Calculated properties

| compound | space group | theory | remark | result |
|---|---|---|---|---|
| pyrite-type MgTe2 | - | r2SCAN+rVV10 | - | magnetic moment 0.00 μB/formula unit |
| thiospinel CuV2S4 | - | revPBE | in its own antiferromagnetic order | net magnetic moment 0.00 μB per formula unit |
| Ba2FeNbO6 | P4/mmm | r2SCAN+rVV10 | not the ground state | total magnetic moment per formula unit 4.75 μ_B |
| VSnS2Se2 | P-3m1 | LDA (VWN) | another spin order may be lower | total magnetic moment per formula unit 1.00 μ_B |